Task: estimate the MS0 result for the (11$\bar{2}$0) Co$_2$AgAl$_4$ surface in No. 166 (5.6 Å film) (remark: doubtful).
Answer: work function 4.24 eV

Q: What does r2SCAN meta-GGA give for the (10-17) surface of O3-NaTiO2 in R-3m?
A: The work function is 2.36 eV.